| crystal | symmetry | case | theory | Seebeck coefficient at 600 K and a hole concentration of 10¹⁹ cm⁻³ in the constant relaxation time approximation [μV K⁻¹] | hole conductivity effective mass at 600 K and a carrier concentration of 10¹⁹ cm⁻³ [m0] | Nv*K* (p-type, 10¹⁹ cm⁻³, 600 K) | p-type PF_max (600 K, τ = 10 fs) [μW/(cm K²)] | (S²σ)_max for hole doping along the highest-PF axis (CRTA, τ = 10 fs, T = 600 K) [μW/(cm K²)] | peak σS² along the most favourable axis relative to σS² along the least favourable axis at equal p-type doping (600 K) |
|---|---|---|---|---|---|---|---|---|---|
| Bi2CdTe4 | R-3m | temperature: 600, bands: hse06, doping: 19 | Boltzmann transport at a constant relaxation time (r2SCAN's bands fitted to HSE06's, with spin-orbit coupling) | 222 | 0.68 | 0.9 | 55.9 | 74.0 | 1.5 |